Q: What does r2SCAN meta-GGA give for intermetallic TaMoIr2 [Cmmm, no. 65]?
A: The unit cell volume (8 atoms) is 122.7 Å³ and the volume per atom is 15.34 Å³.

Task: estimate the MACE-MPA-0 (machine-learned potential) result for intermetallic RuFe2Pd [P4/mmm, no. 123] (remark: not the ground state).
Answer: unit cell volume (Z = 1) 54.72 Å³

Task: estimate the DFT-LDA result for intermetallic CdCo3Al2 [P4/mmm, no. 123].
Answer: unit cell volume (Z = 1) 71.44 Å³

Q: What does HSE06 hybrid DFT give for Al5Ge4Rh2SnY6 [Amm2, no. 38]?
A: The unit cell volume is 715.4 Å³ and the number of formula units Z is 2.

Q: What does HSE06 hybrid DFT give for Ag2MnS3SeSi [Cm, no. 8]?
A: The unit cell volume (16 atoms) is 361.1 Å³ and the volume per atom is 22.57 Å³.

Task: estimate the DFT (PBE) result for CsRbPdC2 [P3m1].
Answer: unit cell volume (5 atoms) 144.2 Å³ and volume per atom 28.83 Å³

Q: What does r2SCAN meta-GGA give for the sodium thorium antimonide Na2ThSb2 [P-3m1, no. 164]?
A: The unit cell volume (5 atoms) is 158.7 Å³.

Task: estimate the DFT (PBEsol) result for the strontium zinc germanide SrZn2Ge2 [I4/mmm, no. 139].
Answer: unit cell volume 199.3 Å³ and number of atoms in the cell 10

Task: estimate the DFT (PBEsol) result for intermetallic MgTaNi2 [P4/mmm, no. 123].
Answer: unit cell volume (Z = 1) 58.56 Å³

Task: estimate the PET-OMat-S (machine-learned potential) result for rutile VO2 [P42/mnm] (remark: doubtful: it relaxed to a cell whose proportions differ from the given one's by over 8%).
Answer: unit cell volume (6 atoms) 61.82 Å³

Q: What does PET-OMAD-S (machine-learned potential) give for intermetallic Y2ZnGa3Al4 [P-4m2, no. 115]?
A: The unit cell volume (10 atoms) is 185.6 Å³.

Task: estimate the DFT (PBE) result for CaTiO3 [R-3].
Answer: unit cell volume (hexagonal axes, 30 atoms) 373.1 Å³

Task: estimate the MACE-MPA-0 (machine-learned potential) result for intermetallic Mg3Pt6CoNi2 [C2/m, no. 12].
Answer: unit cell volume (Z = 2) 347.4 Å³

Task: estimate the r2SCAN meta-GGA result for the cesium barium fluoride Cs4BaF6 [R-3c, no. 167].
Answer: unit cell volume (hexagonal axes, 66 atoms) 1711 Å³

Task: estimate the DFT (PBEsol) result for intermetallic NbIr2 [P6/mmm, no. 191].
Answer: unit cell volume 45.88 Å³ and number of atoms in the cell 3

Q: What does DFT (PBEsol) give for ordered LiBr0.5Cl0.5 [P4/mmm, no. 123]?
A: The unit cell volume (4 atoms) is 72.37 Å³ and the volume per atom is 18.09 Å³.

Task: estimate the DFT (PBEsol) result for the strontium copper iron oxide SrCuFeO3 [Amm2, no. 38].
Answer: unit cell volume 155.8 Å³ and number of atoms in the cell 12

Q: What does r2SCAN+rVV10 give for the lithium aluminum tin arsenide LiAlSn2As4 [I-4, no. 82]?
A: The unit cell volume is 403.7 Å³ and the number of atoms in the cell is 16.

Q: What does r2SCAN+U give for HoCoB5O10 [P21/c]?
A: The unit cell volume (68 atoms) is 601.8 Å³.

Task: estimate the MACE-MPA-0 (machine-learned potential) result for YAg2Ga2 [Fmmm].
Answer: unit cell volume 402.0 Å³ and number of atoms in the cell 20

Task: estimate the DFT (PBEsol) result for B3N6NaPb2Sr2 [Fmmm, no. 69].
Answer: unit cell volume (56 atoms) 845.8 Å³

Task: estimate the r2SCAN+rVV10 result for Ti(SO4)(SeO3) [P-3].
Answer: unit cell volume 260.0 Å³ and number of atoms in the cell 20

Q: What does GFN1-xTB (tight binding) give for ordered W0.5Mo0.5S0.75Se1.25 [P3m1, no. 156]?
A: The unit cell volume (12 atoms) is 221.3 Å³.

Task: estimate the DFT (PBE) result for GaMgN4ScSn [Pm, no. 6].
Answer: unit cell volume 110.1 Å³ and number of formula units Z 1